Mn2PtPd3Ni6 (Pmm2) by vdW-DF2 (remark: another spin order may be lower) -> magnetic moment 12.48 μB per formula unit
LaCr2BO6 (R32) by PBE+U (remark: not the ground state) -> magnetic moment 6.00 μB per formula unit